Compound  Space group  Method  Cell volume (Z = 2) [Å³]
Mg3MnS4  P2/c, monoclinic  r2SCAN meta-GGA  281.6